Crystal & Symmetry & Theory & Result \\
\hline
tetragonal ordered TiIn$_{0.5}$Ga$_{0.5}$ & P4/mmm & PBEsol & unit-cell volume 67.03 Å³; number of atoms in the cell 4 \\
H2AlBr5 & P1 & r2SCAN+D3(BJ) & unit-cell volume 219.6 Å³; number of formula units Z 1 \\